Simulation summary

NiMnTi2Ge2 (Pmn21, orthorhombic)
functional: r²SCAN+rVV10
unit cell volume: 170.6 Å³
number of formula units Z: 2

Lu2SSe2 (Immm, orthorhombic)
functional: WC
unit cell volume (Z = 2): 249.4 Å³
volume per atom: 24.94 Å³

CdCuRa2 (Pmmm, orthorhombic)
functional: DFT-r2SCAN
unit cell volume (16 atoms): 638.2 Å³

SrCs2Cl4 (I4/mmm, tetragonal)
functional: PBEsol+D3(BJ)
unit cell volume: 510.2 Å³
number of atoms in the cell: 14